{"compound": "hexagonal Cu1 La2 Pd1 Si2", "space_group": "P6̄m2, hexagonal", "method": "DFT (r2SCAN)", "plasma frequency [eV]": 3.01, "rms Fermi velocity [×10⁵ m/s]": 4.97, "resistivity times mean free path [×10⁻¹⁶ Ω m²]": 28.2, "lowest plasma frequency [eV]": 0.73, "highest plasma frequency [eV]": 3.65, "resistivity times mean free path along best axis [×10⁻¹⁶ Ω m²]": 19.3}
{"compound": "tetragonal Ag2 Ca5 Zn1", "space_group": "I4/mcm, tetragonal", "method": "DFT (r2SCAN)", "plasma frequency [eV]": 3.15, "rms Fermi velocity [×10⁵ m/s]": 4.14, "resistivity times mean free path [×10⁻¹⁶ Ω m²]": 21.5, "lowest plasma frequency [eV]": 3.04, "highest plasma frequency [eV]": 3.20, "resistivity times mean free path along best axis [×10⁻¹⁶ Ω m²]": 20.5}
{"compound": "Sc3Mg2Pd3", "space_group": "Immm", "method": "DFT (r2SCAN)", "plasma frequency [eV]": 4.80, "rms Fermi velocity [×10⁵ m/s]": 5.64, "resistivity times mean free path [×10⁻¹⁶ Ω m²]": 13.0, "lowest plasma frequency [eV]": 4.33, "highest plasma frequency [eV]": 5.07, "resistivity times mean free path along best axis [×10⁻¹⁶ Ω m²]": 11.4}
{"compound": "Mg5In2Sn2", "space_group": "C2/m", "method": "DFT (r2SCAN)", "plasma frequency [eV]": 5.56, "rms Fermi velocity [×10⁵ m/s]": 8.79, "resistivity times mean free path [×10⁻¹⁶ Ω m²]": 14.9, "lowest plasma frequency [eV]": 4.74, "highest plasma frequency [eV]": 5.94, "resistivity times mean free path along best axis [×10⁻¹⁶ Ω m²]": 13.1}